## stage-1 RbC8
r2SCAN results
minimum C–C interatomic distance: 1.43 Å
Rb–C nearest-neighbor distance: 3.17 Å

## Co4PtAl5 (space group P4/mmm, No. 123)
r2SCAN results
Co–Al nearest-neighbor distance: 2.44 Å
Pt–Al nearest-neighbor distance: 2.64 Å

## YNiNpO6 (space group P-31c)
r2SCAN+U results
Np–O nearest-neighbor distance: 2.01 Å
Ni–O nearest-neighbor distance: 2.07 Å
Y–O nearest-neighbor distance: 2.28 Å

## LaMgInBi3 (space group P21/m)
r2SCAN+rVV10 results
In–Bi nearest-neighbor distance: 2.94 Å
Mg–Bi nearest-neighbor distance: 2.95 Å
La–Bi nearest-neighbor distance: 3.33 Å

## ZrRh3B (space group Pm-3m, No. 221)
r2SCAN results
Rh–B nearest-neighbor distance: 2.06 Å
Zr–Rh nearest-neighbor distance: 2.91 Å

## NiSc6Br10 (space group P-1, No. 2)
r2SCAN+rVV10 results
Ni–Sc nearest-neighbor distance: 2.43 Å
Sc–Br nearest-neighbor distance: 2.63 Å

## BaZn(CO3)2 (space group R-3, No. 148)
r2SCAN results
C–O nearest-neighbor distance: 1.29 Å
Zn–O nearest-neighbor distance: 2.08 Å
Ba–O nearest-neighbor distance: 2.75 Å

## KHg (space group P-1)
r2SCAN results
minimum Hg–Hg interatomic distance: 2.99 Å
K–Hg nearest-neighbor distance: 3.56 Å

## CdReF6 (space group R-3, No. 148)
r2SCAN results
Re–F nearest-neighbor distance: 1.96 Å
Cd–F nearest-neighbor distance: 2.23 Å

## In2AlCrS6 (space group C2/c)
r2SCAN results
Al–S nearest-neighbor distance: 2.39 Å
Cr–S nearest-neighbor distance: 2.40 Å
In–S nearest-neighbor distance: 2.43 Å

## C18H11ClN2S (space group P-1, No. 2)
r2SCAN+rVV10 results
C–H nearest-neighbor distance: 1.08 Å
C–N nearest-neighbor distance: 1.16 Å
minimum C–C interatomic distance: 1.39 Å
C–Cl nearest-neighbor distance: 1.74 Å
C–S nearest-neighbor distance: 1.76 Å

## Li3Ba2MgBi4 (space group P-4m2)
r2SCAN+rVV10 results
Li–Bi nearest-neighbor distance: 2.77 Å
Mg–Bi nearest-neighbor distance: 2.95 Å
Li–Ba nearest-neighbor distance: 3.71 Å

## C2S7Cl6 (space group P-1)
r2SCAN+rVV10 results
C–Cl nearest-neighbor distance: 1.77 Å
C–S nearest-neighbor distance: 1.83 Å
minimum S–S interatomic distance: 2.03 Å

## C11H11NO5Zn (space group P-1, No. 2)
r2SCAN+rVV10 results
H–C nearest-neighbor distance: 1.08 Å
C–O nearest-neighbor distance: 1.25 Å
N–C nearest-neighbor distance: 1.32 Å
minimum C–C interatomic distance: 1.38 Å
Zn–O nearest-neighbor distance: 2.00 Å

## Y5AuGa2 (space group I4/mcm, No. 140)
r2SCAN results
minimum Ga–Ga interatomic distance: 2.56 Å
Y–Ga nearest-neighbor distance: 2.99 Å
Y–Au nearest-neighbor distance: 3.17 Å

## Cs2LaUSe4 (space group P2/m, No. 10)
r2SCAN+rVV10 results
U–Se nearest-neighbor distance: 2.97 Å
La–Se nearest-neighbor distance: 3.02 Å
Cs–Se nearest-neighbor distance: 3.59 Å

## Sc7IrBr12 (space group R-3)
r2SCAN+rVV10 results
Sc–Ir nearest-neighbor distance: 2.51 Å
Sc–Br nearest-neighbor distance: 2.67 Å

## Y7BCl12 (space group R-3)
r2SCAN+rVV10 results
Y–B nearest-neighbor distance: 2.50 Å
Y–Cl nearest-neighbor distance: 2.70 Å

## YIrCu (space group Imma, No. 74)
r2SCAN results
minimum Cu–Cu interatomic distance: 2.47 Å
Ir–Cu nearest-neighbor distance: 2.63 Å
Y–Ir nearest-neighbor distance: 2.98 Å

## Ca2ZnAl6 (space group C2/m, No. 12)
r2SCAN results
Zn–Al nearest-neighbor distance: 2.59 Å
minimum Al–Al interatomic distance: 2.67 Å
Ca–Al nearest-neighbor distance: 3.14 Å

## LaZn2Ga (space group Amm2, No. 38)
r2SCAN results
minimum Zn–Zn interatomic distance: 2.49 Å
minimum Ga–Ga interatomic distance: 2.56 Å
La–Ga nearest-neighbor distance: 3.09 Å
La–Zn nearest-neighbor distance: 3.10 Å

## Ba2EuB6O12 (space group R-3)
r2SCAN results
B–O nearest-neighbor distance: 1.32 Å
Eu–O nearest-neighbor distance: 2.50 Å
Ba–O nearest-neighbor distance: 2.79 Å

## InTa4Se8 (space group F-43m, No. 216)
r2SCAN results
Ta–Se nearest-neighbor distance: 2.53 Å
In–Se nearest-neighbor distance: 2.56 Å

## Hf4MnPd15 (space group P4/mmm, No. 123)
r2SCAN results
Hf–Pd nearest-neighbor distance: 2.73 Å
Mn–Pd nearest-neighbor distance: 2.80 Å
minimum Pd–Pd interatomic distance: 2.80 Å

## Ca2Pt6Ge (space group C2/m)
r2SCAN results
Pt–Ge nearest-neighbor distance: 2.47 Å
Ca–Pt nearest-neighbor distance: 2.95 Å

## RbLi2As (space group Pmmn, No. 59)
r2SCAN+rVV10 results
Li–As nearest-neighbor distance: 2.60 Å
Rb–Li nearest-neighbor distance: 3.41 Å

## Zr2PdC (space group Cmcm, No. 63)
r2SCAN results
Zr–C nearest-neighbor distance: 2.29 Å
Zr–Pd nearest-neighbor distance: 2.75 Å

## ZrNiAs2 (space group P4/nmm, No. 129)
r2SCAN results
Ni–As nearest-neighbor distance: 2.37 Å
minimum As–As interatomic distance: 2.69 Å
Zr–As nearest-neighbor distance: 2.85 Å

## Co2Ni4Cu (space group R-3m, No. 166)
r2SCAN results
Co–Ni nearest-neighbor distance: 2.46 Å
minimum Cu–Cu interatomic distance: 2.46 Å
minimum Ni–Ni interatomic distance: 2.46 Å

## BaMnPuO6 (space group P-31c, No. 163)
r2SCAN+U results
Mn–O nearest-neighbor distance: 1.91 Å
Pu–O nearest-neighbor distance: 2.06 Å
Ba–O nearest-neighbor distance: 2.69 Å

## SrPdPuS3 (space group P2_1/m, No. 11)
r2SCAN results
Pd–S nearest-neighbor distance: 2.38 Å
Pu–S nearest-neighbor distance: 2.67 Å
Sr–S nearest-neighbor distance: 3.04 Å

## K2Cu2GeS4 (space group P2/c, No. 13)
r2SCAN results
Ge–S nearest-neighbor distance: 2.24 Å
Cu–S nearest-neighbor distance: 2.28 Å
K–S nearest-neighbor distance: 3.19 Å